lithium lanthanum tetraphosphate [C2/c] | DFT (r2SCAN) | m*h,b: 27 m₀ | hole mass along an axis tilted 24° from [101]: 29 m₀ | hole mass along an axis tilted 10° from [10−1]: 45 m₀
K4ZnP2 [R-3m] | r2SCAN+rVV10 | hole eff. mass (ab plane): 3.0 m₀ | hole effective mass along [001]: 25 m₀
NaNd2RuO6 [P21/c] | DFT (r2SCAN) | m*h,b: 3.1 m₀ | effective mass of holes at 14° to the a-axis: 6.5 m₀ | effective hole mass along a direction tilted 14° from the normal to the a–b plane: 15 m₀
RbNpCl5 [C2/c] | r2SCAN+rVV10 | hole effective mass along [100]: 4.0 m₀ | m*h,b: 9.8 m₀